Rb2SrBeI6 (Pnma, No. 62)
functional: r²SCAN
net magnetic moment: 0.00 μB per formula unit

LiBiTe2 (R-3m)
functional: rev-vdW-DF2
net magnetic moment: 0.00 μB per formula unit

Sn15GeO32 (Fmmm, No. 69)
functional: B3LYP
net magnetic moment: 0.00 μB per formula unit

Cr2As (Fm-3m, No. 225)
functional: LDA
remark: not the ground state
net magnetic moment: 3.71 μB per formula unit

Au3Ni5 (I-4m2, No. 119)
functional: HSE
remark: another spin order may be lower
net magnetic moment: 4.67 μB per formula unit

CsCl-type plutonium selenide
functional: optB86b-vdW
remark: another spin order may be lower
net magnetic moment: 5.94 μB per formula unit

ScCoCuGa (F-43m, No. 216)
functional: r²SCAN
net magnetic moment: 0.00 μB per formula unit

Ti4Mn3Pd (P4/mmm, No. 123)
functional: GGA-PBEsol
net magnetic moment: 0.47 μB per formula unit

HgZnIn2Ga2Sn2As2P6 (P1, No. 1)
functional: r2SCAN+rVV10
net magnetic moment: 0.00 μB per formula unit

DyCuSi (P63/mmc)
functional: GGA-PBEsol
remark: other calculations of this phase find no net moment
net magnetic moment: 4.81 μB per formula unit

Co5Cu3 (Fmm2, No. 42)
functional: revPBE
remark: another spin order may be lower
net magnetic moment: 8.24 μB per formula unit

Co2NiPd6 (C2/m, No. 12)
functional: r²SCAN
net magnetic moment: 7.08 μB per formula unit

lithium scandium oxide (I41/amd, No. 141)
functional: HSE
net magnetic moment: 0.00 μB per formula unit

Ca7WO7 (P4/nmm)
functional: r²SCAN
net magnetic moment: 0.00 μB per formula unit

V6BAs2 (P-62m, No. 189)
functional: GGA-PBEsol
net magnetic moment: 0.00 μB per formula unit

MgPtSn (P42/mmc)
functional: r²SCAN
net magnetic moment: 0.00 μB per formula unit